Calculated properties

Calculations on CsAg4InSnAs4Se12 (space group I-4) with r²SCAN+rVV10 yield a unit cell volume of 1291 Å³ and a number of formula units Z of 2. Calculations on monoclinic NaPO3 (space group P2_1/c) with r2SCAN meta-GGA yield a unit cell volume of 268.0 Å³ and a number of atoms in the cell of 20.